First-principles data

[r2SCAN meta-GGA] Pd2AsSe3 (space group P2_1, monoclinic): bulk modulus = 96 GPa